DFT results

CuLa2RbS3Te in Cmcm (element: Cu) was studied in a learned potential, harmonic, on a structure that the potential relaxed and DFT didn't, where its upper-to-lower edge frequency ratio of the lowest phonon band gap (machine-learning potential, 1 if no gap) equals 1.04, its ZPE (MLIP) equals 26.7 meV per atom, its vibrational entropy at 298 K from a machine-learning potential equals 312.8 J/(mol K), its average vibrational frequency of Cu from a machine-learning potential equals 95 cm^-1 and its MLIP-predicted per-axis RMS thermal displacement of Cu atoms at 298 K equals 0.143 angstrom.

Within PET-MAD, harmonic, on a structure that the potential relaxed and DFT didn't, Cl2O5Y4 in R-3m is found to have an upper-to-lower edge frequency ratio of the lowest phonon band gap (machine-learning potential, 1 if no gap) of 1.02, a ZPE (MLIP) of 52.7 meV per atom and a vibrational entropy at 298 K from a machine-learning potential of 260 J/(mol K).

K2NaP in Cmcm (element: Na) was studied in PET-OMAD, harmonic (on a structure that the potential relaxed and DFT didn't), where its upper-to-lower edge frequency ratio of the lowest phonon band gap (machine-learning potential, 1 if no gap) equals 1.11, its ZPE (MLIP) equals 21.9 meV per atom, its vibrational entropy at 298 K from a machine-learning potential equals 171.2 J/(mol K), its constant-volume heat capacity C_V at 298 K (MLIP, harmonic approximation) equals 96.4 J/(mol K), its average vibrational frequency of Na from a machine-learning potential equals 150 cm^-1 and its MLIP-predicted per-axis RMS thermal displacement of Na atoms at 298 K equals 0.192 angstrom.

Within PET-MAD, harmonic (on a structure that the potential relaxed and DFT didn't), AlSCl in Iba2 is found to have an upper-to-lower edge frequency ratio of the lowest phonon band gap (machine-learning potential, 1 if no gap) of 1.04, a ZPE (MLIP) of 47.1 meV per atom, a vibrational entropy at 298 K from a machine-learning potential of 87.6 J/(mol K) and a constant-volume heat capacity C_V at 298 K (MLIP, harmonic approximation) of 63.9 J/(mol K).

Within PET-MAD, harmonic (on a structure that the potential relaxed and DFT didn't), Li4OI2 in I4/mmm is found to have an upper-to-lower edge frequency ratio of the lowest phonon band gap (machine-learning potential, 1 if no gap) of 1.23, a ZPE (MLIP) of 45.3 meV per atom, a vibrational entropy at 298 K from a machine-learning potential of 203.0 J/(mol K) and a constant-volume heat capacity C_V at 298 K (MLIP, harmonic approximation) of 151.2 J/(mol K).

sodium dithiophosphate (Na3PO2S2) in Cm was studied in a learned potential, harmonic, on a structure that the potential relaxed and DFT didn't, where its upper-to-lower edge frequency ratio of the lowest phonon band gap (machine-learning potential, 1 if no gap) equals 1.19, its ZPE (MLIP) equals 57.7 meV per atom and its vibrational entropy at 298 K from a machine-learning potential equals 205.6 J/(mol K).

Cl9K7Rb2 in Amm2 was studied in PET-MAD, harmonic (on a structure that the potential relaxed and DFT didn't), where its upper-to-lower edge frequency ratio of the lowest phonon band gap (machine-learning potential, 1 if no gap) equals 1, its ZPE (MLIP) equals 20.9 meV per atom, its vibrational entropy at 298 K from a machine-learning potential equals 770 J/(mol K) and its constant-volume heat capacity C_V at 298 K (MLIP, harmonic approximation) equals 437 J/(mol K).

Within a learned potential, harmonic, on a structure that the potential relaxed and DFT didn't, CsSe3YZn in Cmcm (element: Cs) is found to have an upper-to-lower edge frequency ratio of the lowest phonon band gap (machine-learning potential, 1 if no gap) of 1, a ZPE (MLIP) of 23.8 meV per atom, a vibrational entropy at 298 K from a machine-learning potential of 245.4 J/(mol K), an average vibrational frequency of Cs from a machine-learning potential of 58 cm^-1 and a MLIP-predicted per-axis RMS thermal displacement of Cs atoms at 298 K of 0.148 angstrom.

K3BiO4 in Pmn21 was studied in a learned potential, harmonic, on a structure that the potential relaxed and DFT didn't, where its upper-to-lower edge frequency ratio of the lowest phonon band gap (machine-learning potential, 1 if no gap) equals 1.1, its ZPE (MLIP) equals 44.5 meV per atom and its vibrational entropy at 298 K from a machine-learning potential equals 252.0 J/(mol K).

Within a learned potential, harmonic, on a structure that the potential relaxed and DFT didn't, F4Li2Mg in C2/m is found to have an upper-to-lower edge frequency ratio of the lowest phonon band gap (machine-learning potential, 1 if no gap) of 1, a ZPE (MLIP) of 64.3 meV per atom and a vibrational entropy at 298 K from a machine-learning potential of 128.8 J/(mol K).

Lu3GaO6 in R-3 was studied in a learned potential, harmonic, on a structure that the potential relaxed and DFT didn't, where its upper-to-lower edge frequency ratio of the lowest phonon band gap (machine-learning potential, 1 if no gap) equals 1.04, its ZPE (MLIP) equals 62.2 meV per atom and its vibrational entropy at 298 K from a machine-learning potential equals 204 J/(mol K).

Within PET-OMat, harmonic (on a structure that the potential relaxed and DFT didn't), Ba2CoMoO6 in Fm-3m (element: Mo) is found to have an upper-to-lower edge frequency ratio of the lowest phonon band gap (machine-learning potential, 1 if no gap) of 1.1, a ZPE (MLIP) of 53.3 meV per atom, a vibrational entropy at 298 K from a machine-learning potential of 242 J/(mol K), a constant-volume heat capacity C_V at 298 K (MLIP, harmonic approximation) of 207 J/(mol K), an average vibrational frequency of Mo from a machine-learning potential of 261 cm^-1 and a MLIP-predicted per-axis RMS thermal displacement of Mo atoms at 298 K of 0.060 angstrom.